Computed values

LaSrAsS (space group R3m); hybrid DFT (HSE06); calculated least direct gap: 1.59 eV; calculated band gap with spin-orbit coupling: 1.19 eV
GaInAu₂O₄ (space group P-3m1); hybrid DFT (HSE06); calculated least direct gap: 2.70 eV
sodium metatantalate (space group R-3c); hybrid DFT (HSE06); calculated least direct gap: 4.18 eV; density: 7.07 g/cm³; energy above competing phases: -49 meV/atom; vs experimental value: NaTaO3 (Pnma): density 7.127 g/cm³ (single crystal); NaTaO3 (orthorhombic, Pnma): band gap 4.1 eV (direct)
nickel titanium trioxide (space group P1); hybrid DFT (HSE06); calculated least direct gap: 3.64 eV
CoPdO3 (space group R-3); hybrid DFT (HSE06); calculated least direct gap: 2.28 eV
Cs2VO4H (space group Cmc21); DFT (r2SCAN); calculated least direct gap: 4.05 eV
AlInSe₃ (space group C2/m); hybrid DFT (HSE06); calculated least direct gap: 1.70 eV; calculated band gap with spin-orbit coupling: 1.66 eV
ZrAgTlTe₃ (space group P2₁/m); r²SCAN+rVV10; calculated least direct gap: 0.54 eV; calculated band gap with spin-orbit coupling: 0.26 eV
InBi₃S₆ (space group R3m); r²SCAN+rVV10; calculated least direct gap: 1.16 eV; calculated band gap with spin-orbit coupling: 0.57 eV
copper sesquioxide (space group R-3c); r²SCAN+U; calculated least direct gap: 0.97 eV
CuPrRaS₃ (space group Pnma); hybrid DFT (HSE06) (remark: 4f levels left out); calculated least direct gap: 1.82 eV
C₈H₇ClFNO (space group Cc); hybrid DFT (HSE06); calculated least direct gap: 4.64 eV; calculated band gap with spin-orbit coupling: 4.63 eV
Al2C (space group P63/mmc); hybrid DFT (HSE06); calculated least direct gap: 1.16 eV; calculated band gap with spin-orbit coupling: 0.39 eV
Sr₃Ge₂O₇ (space group I4/mmm); hybrid DFT (HSE06); calculated least direct gap: 3.94 eV; calculated band gap with spin-orbit coupling: 3.38 eV
Y₂Te₅O₁₃ (space group P-1); hybrid DFT (HSE06); calculated least direct gap: 4.28 eV; calculated band gap with spin-orbit coupling: 4.16 eV; calculated least direct gap with spin-orbit coupling: 4.23 eV
TlAc3O6 (space group Cmc21); DFT (r2SCAN); calculated least direct gap: 2.10 eV; calculated band gap with spin-orbit coupling: 1.85 eV
C8H15ClN4O3 (space group P-1); hybrid DFT (HSE06); calculated least direct gap: 3.35 eV; calculated band gap with spin-orbit coupling: 3.27 eV
Ba2MnSnSe5 (space group Cmc21); hybrid DFT (HSE06); calculated least direct gap: 0.19 eV
gamma-trigermanium tetranitride; DFT (r2SCAN); calculated least direct gap: 2.71 eV
Pu₃PbRb₂O₁₂ (space group R-3m); hybrid DFT (HSE06); calculated least direct gap: 2.79 eV
TlNbO3 (space group Fd-3m); hybrid DFT (HSE06); calculated least direct gap: 2.03 eV
MoCrO₄ (space group P-42₁m); r²SCAN+U; calculated least direct gap: 1.21 eV
LaSr₂SbO₆ (space group P2₁/c); hybrid DFT (HSE06); calculated least direct gap: 5.72 eV; calculated band gap with spin-orbit coupling: 5.51 eV; calculated least direct gap with spin-orbit coupling: 5.73 eV
Ag₂GeSeS₂ (space group Cmc2₁); hybrid DFT (HSE06); calculated least direct gap: 1.48 eV; calculated band gap with spin-orbit coupling: 1.47 eV